Computed values

HSE12s run on FePt2 [Immm] (remark: doubtful: it relaxed to a cell whose proportions differ from the given one's by over 8%) finished: cell volume V = 88.30 Å³, number of atoms in the cell = 6, volume per atom = 14.72 Å³
r²SCAN+rVV10 run on RbGa25Ge23Te24 [R3, #146] finished: cell volume V (hexagonal axes, Z = 3) = 6701 Å³, volume per atom = 30.60 Å³
r²SCAN+D3(BJ) run on TaTiW4Mo2 [P-4m2] finished: cell volume V = 126.2 Å³, number of formula units Z = 1
r2SCAN meta-GGA run on Fe2Pd [I4/mmm, #139] finished: cell volume V (Z = 2) = 79.14 Å³